Compound; Symmetry; Theory; Remark; Result; observed
Tl2CuCl2F2; Cmce, #64; r²SCAN+U+rVV10; -; "Néel temperature T_N 14 K; T_MF 20 K; paramagnetic Curie–Weiss temperature 11 K; spin-wave bandwidth 19 meV; max. magnon speed 2.5 km/s; slowest spin-wave velocity v_sw 2.0 km/s"; -
CdMnInBr5; C2/c, #15; r²SCAN+U+rVV10; -; "Néel temperature T_N 3.5 K; T_MF 4.6 K; paramagnetic Curie–Weiss temperature -4.6 K; spin-wave bandwidth 0.48 meV; max. magnon speed 0.34 km/s; slowest spin-wave velocity v_sw 0.21 km/s"; -
Fe2Pt2O7; Fd-3m; r2SCAN; -; Néel temperature T_N 33 K; -
YZrIrO6; P-31c, #163; r2SCAN; -; "Néel temperature T_N 80 K; spin-wave bandwidth 45 meV; max. magnon speed 11 km/s; slowest spin-wave velocity v_sw 4.0 km/s"; -
Ag2RuF6; P4/mnc, #128; r2SCAN; -; "Néel temperature T_N 6.6 K; T_MF 9.7 K; paramagnetic Curie–Weiss temperature -18 K; spin-wave bandwidth 3.4 meV; max. magnon speed 2.0 km/s; slowest spin-wave velocity v_sw 1.1 km/s"; -
La3Al2TiO9; C2/m, #12; r²SCAN+U; -; "Néel temperature T_N 8.0 K; T_MF 12 K; paramagnetic Curie–Weiss temperature -12 K; spin-wave bandwidth 6.4 meV; max. magnon speed 4.0 km/s; slowest spin-wave velocity v_sw 2.0 km/s"; -
NaMn2VF8; Cmmm, #65; r²SCAN+U; -; "Néel temperature T_N 31 K; T_MF 49 K; paramagnetic Curie–Weiss temperature 19 K; spin-wave bandwidth 20 meV; max. magnon speed 1.1 km/s; slowest spin-wave velocity v_sw 0.63 km/s"; -
V2Fe; I4/mmm, #139; r2SCAN; The state that began with all its spins parallel has reversed spins on V, and lies 12 meV per spin above this order in r2SCAN, which is far less than spins in those directions do in the model. So its spins don't follow the model, and none of these values can be relied on; "Néel temperature T_N 1200 K; T_MF 1680 K; paramagnetic Curie–Weiss temperature -3530 K; spin-wave bandwidth 646 meV; max. magnon speed 160 km/s"; -
brownmillerite-type Sr2Fe2O5; Ima2, #46; r2SCAN; -; "Néel temperature T_N 669 K; T_MF 1020 K; paramagnetic Curie–Weiss temperature -1020 K; spin-wave bandwidth 117 meV; max. magnon speed 40 km/s; slowest spin-wave velocity v_sw 32 km/s"; Néel temperature = 700 K
FeMoCl6; P-31c, #163; r²SCAN+U+rVV10; -; "Néel temperature T_N 60 K; T_MF 156 K; paramagnetic Curie–Weiss temperature -153 K; spin-wave bandwidth 26 meV"; -
Tl2NbBr4F2; I4/mmm, #139; r²SCAN+rVV10; -; "Néel temperature T_N 6.4 K; T_MF 16 K; paramagnetic Curie–Weiss temperature -30 K; spin-wave bandwidth 12 meV; max. magnon speed 9.7 km/s"; -
Mg2MnN2; C2/m, #12; r2SCAN; -; "Néel temperature T_N 647 K; T_MF 1000 K; paramagnetic Curie–Weiss temperature -437 K; spin-wave bandwidth 180 meV; max. magnon speed 60 km/s"; -
cobaltomenite (CoSeO3·2H2O); -; r²SCAN+U; -; "Néel temperature T_N 6.6 K; T_MF 22 K; paramagnetic Curie–Weiss temperature -5.7 K; spin-wave bandwidth 6.3 meV; max. magnon speed 2.0 km/s"; -
RbNaRhCl6; P312, #149; r²SCAN+rVV10; -; "Néel temperature T_N 7.1 K; T_MF 12 K; paramagnetic Curie–Weiss temperature -5.5 K; spin-wave bandwidth 6.9 meV; max. magnon speed 4.6 km/s; slowest spin-wave velocity v_sw 1.9 km/s"; -
Mn2Zr3Se8; C2/m, #12; r²SCAN+rVV10; -; "Néel temperature T_N 44 K; T_MF 65 K; paramagnetic Curie–Weiss temperature -76 K; spin-wave bandwidth 7.3 meV; max. magnon speed 5.4 km/s; slowest spin-wave velocity v_sw 1.6 km/s"; -
MnScInSe3; Cmcm, #63; r2SCAN; -; "Néel temperature T_N 136 K; T_MF 296 K; paramagnetic Curie–Weiss temperature -421 K; spin-wave bandwidth 36 meV; max. magnon speed 22 km/s"; -